First-principles data

| crystal | space group | functional | electronic DOS in a window of about ±0.4 eV centered on the Fermi energy [states/eV per atom] |
|---|---|---|---|
| TaNbMoMn | Imm2, no. 44 | PBEsol | 0.652 |